DFT results

Compound; Space group; System; Method; Remark; Result; observed
SnVS2; R-3m; -; r²SCAN; -; "principal EFG component Vzz at the Sn site 9.30 ×10²¹ V/m²; asymmetry parameter of the electric field gradient at Sn 0.10; principal EFG component Vzz at the V site -4.64 ×10²¹ V/m²; asymmetry parameter of the electric field gradient at V 0.60; V NQCC (absolute value) 5.84 MHz; highest ν_NQR(V) 1.20 MHz"; -
CS2; Cmce; at 1.5 GPa; SCAN; doubtful: it includes the strain energy of another functional's geometry; ΔH relative to P42/mnm -19.95 meV per atom; -
GaGe2P; I-42d; -; r²SCAN; -; calculated band-gap energy 0.66 eV; -
PdAl2Cl8; P21/c; -; r2SCAN+rVV10; -; "energy above the ground-state hull 48 meV per atom; atomisation energy per atom 3.54 eV atom⁻¹; crystal density 2.51 g/cm3"; density = 2.35 g/cm³ (single crystal, measured density)
Cr4Re; I4/m; (130)-oriented surface; r²SCAN; -; surface energy 2.81 J/m²; -
Y3VO5(OH)3; P21/m; for T = 300 K; r2SCAN+U; -; wavenumber below which vibrational modes carry 50% of the heat current 62 1/cm; -
Sc2Ni3P4; P-4m2; (112)-oriented surface, treated as non-magnetic; r²SCAN; -; workfunction 4.34 eV; -
K6GaP5; Pmmn; -; r2SCAN+rVV10 shifted to the HSE06 gap; -; "index of refraction for a-polarized light (589 nm) 2.23; RI at 589 nm (along b) 2.44; refractive index at 589 nm for light polarized along c 3.05"; -
Zr3Rh2PdZn3; P-62m; -; r²SCAN; -; "elastic stiffness constant C11 204 GPa; elastic stiffness constant C12 128 GPa; elastic stiffness constant C13 127 GPa; elastic stiffness constant C33 169 GPa; elastic stiffness constant C44 61.1 GPa"; -
TiFeP; P-62m; -; r²SCAN; -; "principal EFG component Vzz at the Ti site 1.59 ×10²¹ V/m²; asymmetry parameter of the electric field gradient at Ti 0.96; Ti NQCC (absolute value) 9.50 MHz; highest ν_NQR(Ti) 1.83 MHz; principal EFG component Vzz at the Fe site 1.88 ×10²¹ V/m²; asymmetry parameter of the electric field gradient at Fe 0.44"; -
EuRh3C; Pm-3m; -; r²SCAN; -; "absorption cross section per unit volume of a small sphere in water from 400 to 700 nm 13 μm²/μm³; absorption cross section per unit volume of a small sphere in water from 700 to 1350 nm 3.4 μm²/μm³"; -
Mn2CoSn; F-43m; uniaxial strain ∥ [111]: -2.4%; HSE03; -; volume 15.1 Å^3/atom; -
ordered In0.25Ga1.75O3; P-1; mobile electrons; HSE06+SOC; -; "Seebeck coefficient (1e+18 cm⁻³ doping, 600 K) -413 μV/K; Seebeck coefficient (1e+19 cm⁻³ doping, 600 K) -222 μV/K; Seebeck coefficient (1e+20 cm⁻³ doping, 600 K) -75 μV/K"; -
AgAuIn4; P4/mmm; -; WC; -; volume 24.1 Å^3/atom; -
Ga5AlN6; Pmm2; -; r²SCAN; -; "cell length a 3.166 angstrom; unit-cell edge length b 9.499 angstrom; lattice parameter c 4.474 angstrom; crystal density 5.673 g/cm3; mean nearest-neighbour (NN) spacing 1.926 angstrom"; -
2H-SiC; P63mc; Si 2p core level, reference: silicon, in space group 227; r²SCAN; -; "EB measured from E_VBM 99.23 eV; BE shift 0.44 eV; initial-state core-level shift -0.38 eV; core-level shift due to final-state effects 0.82 eV"; -
MoNi6Pt; Fmmm; -; r²SCAN; -; volume 11.7 Å^3/atom; -
V2Ru3Ir3; P-6m2; 99Ru Mössbauer spectroscopy; r²SCAN; -; "chemical isomer shift of Ru relative to ruthenium metal 0.00 mm/s; Ru Mössbauer quadrupole coupling constant e²qQ -0.21 mm/s; principal EFG component Vzz at the Ru site -2.77 ×10²¹ V/m²; asymmetry parameter of the electric field gradient at Ru 0.20"; -
Ba3CdTa2O9; P-3m1; -; r²SCAN; -; volume 14.6 Å^3/atom; -
V5Mn6Ge; Cmmm; -; r²SCAN; -; "plasma energy 3.09 eV; RMS Fermi velocity 3.57 ×10⁵ m/s; interconnect figure of merit ρλ 20.4 ×10⁻¹⁶ Ω m²; lowest Drude plasma frequency 3.00 eV; maximum plasma energy ħω_p 3.25 eV; resistivity × MFP along the best axis 18.2 ×10⁻¹⁶ Ω m²"; -
PaI4Cl; I4/m; -; r2SCAN+rVV10; -; "principal EFG component Vzz at the Cl site 8.67 ×10²¹ V/m²; asymmetry parameter of the electric field gradient at Cl 0.00; Cl NQCC (absolute value) 17.1 MHz; highest ν_NQR(Cl) 8.56 MHz"; -
ScGaSi; C2/m; -; r²SCAN; -; "unscreened Drude plasma energy 3.43 eV; smallest eigenvalue of the unscreened plasma frequency tensor 3.10 eV; energy of the lowest plasmon mode 15.50 eV; LSPR quality factor −ε′/ε″ (λ = 633 nm) 0.04; αs (opaque sample) 40 %; visible light transmittance of a 10 nm film 20 %"; -
Mg4In3Bi; Pmma; -; r²SCAN; -; "elastic stiffness constant C11 60.3 GPa; elastic stiffness constant C12 37.5 GPa; elastic stiffness constant C13 40.2 GPa; elastic stiffness constant C22 55.8 GPa; elastic stiffness constant C23 37.2 GPa; elastic stiffness constant C33 58.4 GPa"; -
Ba0.5Sr0.5HfO3/Y0.5Bi0.5Sc0.25Lu0.75O3 heterojunction, pseudomorphic on Y0.5Bi0.5Sc0.25Lu0.75O3(001); -; -; a dielectric-dependent hybrid+SOC; -; "Ev(Ba0.5Sr0.5HfO3) - Ev(Y0.5Bi0.5Sc0.25Lu0.75O3) -1.545 eV; calculated energy gap of Ba0.5Sr0.5HfO3 6.009 eV; calculated energy gap of Y0.5Bi0.5Sc0.25Lu0.75O3 4.147 eV"; -
tetragonal SrHfO3; I4/mcm; -; r²SCAN; -; "percent change in lattice parameter a per 1% change in volume 0.38; percentage change in lattice constant c for a volume change of 1% 0.23"; -
C17H17NO5; P-1; -; r2SCAN+rVV10 shifted to the HSE06 gap; -; "589 nm refractive index along an indicatrix axis inclined at 7° to b 1.66; principal refractive index at 589 nm (32° from a) 1.71; index of refraction at 589 nm for light polarized 34° from the c-axis 1.95"; -
LaTaIr; P4/nmm; -; r²SCAN; -; "number of 5d electrons per lanthanum atom in filled states 2.3; EF-referenced center of mass of the occupied La 5d partial DOS -1.75 eV; number of 4f electrons per lanthanum atom in filled states 0.1; EF-referenced center of mass of the occupied La 4f partial DOS -1.62 eV; number of 5d electrons per tantalum atom in filled states 3.9; EF-referenced center of mass of the occupied Ta 5d partial DOS -2.82 eV"; -
BaSrTiSe4; P21/m; -; LAK; -; electron effective mass m* 1.34 m₀; -
Mg3RhBi; Pmma; -; r²SCAN; -; "absorption cross section per unit volume of a small sphere in water from 400 to 700 nm 16 μm²/μm³; absorption cross section per unit volume of a small sphere in water from 700 to 1350 nm 6.3 μm²/μm³"; -
MgCdS2; Pmn21; -; r²SCAN; -; electron effective mass m* 0.24 m₀; -
CuAl3P2Se2; P-4m2; Co on Cu's site; r2SCAN with HSE06 band edges; further charges may be stable; "(0/+) defect level above the top of the valence band 1.05 eV; (0/+) defect level below the bottom of the conduction band 0.85 eV"; -
YBiO3; Pnma; -; r²SCAN; -; "DOS effective mass md* of the conduction band 0.98 m₀; Nc at 300 K 2.4e+19 cm⁻³; energy separation between the two lowest conduction bands 0.74 eV; hole eff. mass 1.6 m₀; density of states effective mass of holes 1.6 m₀; effective density of states in the valence band at 300 K 4.9e+19 cm⁻³"; -